Calculated properties

NaAlSe2 in I-42d
functional: HSE06
magnetic moment: 0.00 μB/atom

orthorhombic perovskite gadolinium orthogallate
functional: r2SCAN
magnetic moment: 0.00 μB/atom

InMg3 in Cmmm, #65
functional: r2SCAN
magnetic moment: 0.00 μB/atom

PbCs2GeBr6 in Fm-3m, #225
functional: r2SCAN+rVV10
magnetic moment: 0.00 μB/atom

LaRh4Be4 in P42/n
functional: r2SCAN
magnetic moment: 0.00 μB/atom

SiH3I in Cmc2_1, #36
functional: r2SCAN+rVV10
magnetic moment: 0.00 μB/atom

wurtzite MnO in P63mc
functional: r2SCAN
magnetic moment: 0.00 μB/atom

sodium yttrium double carbonate in P-31c, #163
functional: r2SCAN
magnetic moment: 0.00 μB/atom

Ga2MgLa2 in P4/mbm, #127
functional: r2SCAN
magnetic moment: 0.00 μB/atom

ZnRhSb in Pnma, #62
functional: r2SCAN
magnetic moment: 0.00 μB/atom

Al2Ir in P6_422, #181
functional: PBE
magnetic moment: 0.00 μB/atom

AlCs2H5 in P4/mmm, #123
functional: B3LYP
magnetic moment: 0.00 μB/atom

GaV2 in I4/mcm, #140
functional: PBE
magnetic moment: 0.00 μB/atom

RbOH in Cmcm
functional: r2SCAN
magnetic moment: 0.00 μB/atom

MnHfAs2 in Pnnm, #58
functional: r2SCAN
magnetic moment: 1.07 μB/atom

CuGd2RbO5 in P4/mbm, #127
functional: PBE
magnetic moment: 0.00 μB/atom

Hf2TiN4 in R3m
functional: r2SCAN
magnetic moment: 0.00 μB/atom

MnLiTe2 in Cm, #8
functional: r2SCAN
magnetic moment: 0.00 μB/atom

MnCaGe in P6_3/mmc, #194
functional: r2SCAN
magnetic moment: 0.00 μB/atom

AgLiGe2Cl6 in R3, #146
functional: r2SCAN
magnetic moment: 0.00 μB/atom

Heusler Pd2LiSi
functional: r2SCAN
magnetic moment: 0.00 μB/atom

AlYSe3 in Pnma, #62
functional: r2SCAN+rVV10
magnetic moment: 0.00 μB/atom

ordered K1.5Li0.5BeF4 in P-3m1, #164
functional: r2SCAN
magnetic moment: 0.00 μB/atom

YSr2N2Cl in R-3m, #166
functional: r2SCAN
magnetic moment: 0.00 μB/atom